[r2SCAN] Cu3SbTe4 (I-42m): net moment = 0.00 μB/formula unit